Within r2SCAN meta-GGA, Ag3TiF8 [C222] is found to have a unit cell volume of 412.8 Å³ and a number of formula units Z of 2.

Within r2SCAN meta-GGA, Sn2Si2CGe3 [Pmm2] is found to have a unit cell volume of 170.9 Å³ and a number of formula units Z of 1.